Computed values

With revPBE+D3(BJ), we obtain for indium(II) telluride (space group P6$_3$/mmc) a cell volume V of 279.3 Å³ and a number of atoms in the cell of 8.
Calculations on Sc6Zr2N (space group C2/c) with DFT (r2SCAN) yield a cell volume V of 780.5 Å³ and a number of atoms in the cell of 36.
Calculations on the gallium aluminum nitride Ga$_5$AlN$_6$ (space group R3) with GFN1-xTB (tight binding) yield a cell volume V (hexagonal axes, 36 atoms) of 462.5 Å³.
Calculations on rock-salt zirconium(III) nitride (space group Fm-3m) with optB86b-vdW yield a cell volume V of 95.95 Å³ and a number of formula units Z of 4.
Calculations on HfTa2B6 (space group C2/m) with DFT-PBE yield a cell volume V (Z = 2) of 169.9 Å³.
With hybrid DFT (HSE06), we obtain for the lithium calcium vanadium oxide LiCa$_5$V$_3$O$_9$ (space group C2/m) a cell volume V (Z = 4) of 851.8 Å³.
With DFT (r2SCAN), we obtain for TmCr$_4$Al$_8$ intermetallic (space group I4/mmm) a cell volume V of 417.3 Å³ and a number of formula units Z of 2.
Calculations on CaPtGa intermetallic (space group Pnma) with DFT (r2SCAN) yield a cell volume V (Z = 4) of 237.6 Å³.
With PBE+D3(BJ), we obtain for the lutetium vanadium sulfide LuVS$_6$ (space group Pm) a cell volume V of 150.9 Å³ and a number of atoms in the cell of 8.
With DFT (r2SCAN), we obtain for MgPtZn$_2$ intermetallic (space group Pmmn) a cell volume V (Z = 2) of 118.9 Å³.
With DFT (r2SCAN), we obtain for Ba$_3$Ti$_3$O$_6$(BO$_3$)$_2$ (space group P-62m) a cell volume V (20 atoms) of 255.8 Å³.
With HSEsol, we obtain for L12 FeNi$_3$ a cell volume V (Z = 1) of 43.40 Å³ and a volume per atom of 10.85 Å³.
With DFT (r2SCAN), we obtain for TaVMo$_3$ intermetallic (space group Cmcm) a cell volume V (Z = 4) of 310.6 Å³.
Calculations on Cd$_3$Hg$_3$S$_2$Se$_4$ (space group P1) with Stillinger-Weber (force field) yield a cell volume V of 322.9 Å³ and a number of formula units Z of 1.
With DFT (r2SCAN), we obtain for RbAlGeO$_4$ (space group P31c) a cell volume V (14 atoms) of 224.6 Å³ and a volume per atom of 16.04 Å³.
Calculations on the aluminum rhodium fluoride AlRhF$_6$ (space group R32) with DFT (r2SCAN) yield a cell volume V (hexagonal axes, 48 atoms) of 532.8 Å³.
Calculations on GeS2 (space group P42/nmc) with rev-vdW-DF2 yield a cell volume V of 133.1 Å³ and a number of atoms in the cell of 6.
With r2SCAN+SOC, we obtain for AlInPSb (space group Cm) a cell volume V of 432.4 Å³ and a number of formula units Z of 4.
With DFT-PBEsol, we obtain for ilmenite-type magnesium metagermanate (space group R-3) a cell volume V (hexagonal axes) of 293.8 Å³ and a number of formula units Z of 6.
With DFT (r2SCAN), we obtain for YFe11Al (space group P4/nmm) a cell volume V (26 atoms) of 356.5 Å³.
Calculations on NaSnClBr$_2$ (space group P4/mmm) with PET-MAD-S 1.6 (machine-learned potential) yield a cell volume V (Z = 1) of 183.2 Å³.
With DFT-PBEsol, we obtain for CaGa$_2$SiPN$_3$ (space group Cm) a cell volume V (Z = 2) of 219.8 Å³ and a volume per atom of 13.74 Å³.
Calculations on the tantalum tungsten nitride TaW$_4$N$_5$ (space group P-6m2) with DFT-PBEsol yield a cell volume V (10 atoms) of 102.1 Å³.
With vdW-DF2, we obtain for MgAu$_2$ZnGa intermetallic (space group P3m1) a cell volume V of 105.8 Å³ and a number of formula units Z of 1.